First-principles data

DFT-r2SCAN predicts that Br substituting for S in a sheet of WS2 (1 in 24) (remark: doubtful: it includes the strain energy of another functional's geometry) has a substitution energy of 2.13 eV.
DFT-r2SCAN gives the point defect Zr_V in Na3VO4 (space group I-42m) (1 in 4) (remark: doubtful) a substitution energy of 2.13 eV.
PET-OMAD-S (machine-learned potential) predicts that the point defect Ta_W in MoPt2-type WPt2 (1 in 9) has a substitution energy of -1.30 eV.
MACE-MPA-0 (machine-learned potential) predicts that the point defect O_N in Ti2InN MAX phase (1 in 8) has a substitution energy of -0.93 eV.
DFT-PBEsol gives the point defect P_N in TaMoCN (space group P-6m2) (1 in 8) a substitution energy of 1.75 eV.
PW91 gives the point defect Sr_Ba in Ba2ZrSnO6 (space group P4/mmm) (1 in 6) (remark: doubtful: it includes the strain energy of another functional's geometry) a substitution energy of 0.17 eV.
RPBE gives Si substituting for Ga (site 3 of 3) in InGa5N6 (space group R3) (1 in 10) (remark: doubtful: it includes the strain energy of another functional's geometry) a substitution energy of -0.19 eV.
DFT-r2SCAN predicts that the point defect Sb_Sn in BaAg2SnS4 (space group I222) (1 in 4) has a substitution energy of 1.74 eV.
revPBE+D3(BJ) gives the point defect Se_P in AlGaP2 (space group P-4m2) (1 in 16) (remark: doubtful: it includes the strain energy of another functional's geometry) a substitution energy of 0.63 eV.
PET-OMat-S (machine-learned potential) predicts that the point defect Pb_Al (site 1 of 2) in InGaAl2P4 (space group R3m) (1 in 8) has a substitution energy of 2.15 eV.
rev-vdW-DF2 predicts that La substituting for Hf (site 2 of 2) in Hf2ZrTaSe8 (space group P2/m) (1 in 4) (remark: doubtful: it includes the strain energy of another functional's geometry) has a substitution energy of 0.99 eV.
SevenNet-0 (machine-learned potential) gives Bi substituting for Te in rock-salt PbTe (space group Fm-3m) (1 in 16) a substitution energy of 1.07 eV.
DFT-PBE gives the point defect P_C in 2H-SiC (space group P63mc) (1 in 18) (remark: doubtful: it includes the strain energy of another functional's geometry) a substitution energy of 3.06 eV.
DFT-PBEsol predicts that the point defect In_Ti (site 2 of 2) in h-BaTiO3 (1 in 6) (remark: doubtful: it includes the strain energy of another functional's geometry) has a substitution energy of 6.55 eV.
DFT-r2SCAN predicts that the point defect Se_Sb (next to 1 Ga and 3 In) in In2GaAsSb2 (space group P3m1) (1 in 8) (remark: doubtful) has a substitution energy of -0.47 eV.
DFT-r2SCAN predicts that the point defect Cu_Pd in pyrite-type PdSe2 (1 in 8) has a substitution energy of 0.41 eV.
DFT-r2SCAN predicts that the point defect Cu_Pt in L11 PtPd (1 in 16) (remark: doubtful: it includes the strain energy of another functional's geometry) has a substitution energy of -0.11 eV.
DFT-r2SCAN predicts that the point defect Te_As (next to 4 Ga) in Ga2AlPAs2 (space group P3m1) (1 in 8) (remark: doubtful) has a substitution energy of 1.32 eV.
PBEsol+D3(BJ) predicts that the point defect Sb_Ge (site 2 of 2) in Ge3SiO8 (space group C2) (1 in 6) (remark: doubtful: it includes the strain energy of another functional's geometry) has a substitution energy of 2.47 eV.
MACE-MPA-0 (machine-learned potential) gives the point defect In_Si (site 2 of 3) in Sn2Si3Ge5 (space group Cm) (1 in 9) a substitution energy of 0.23 eV.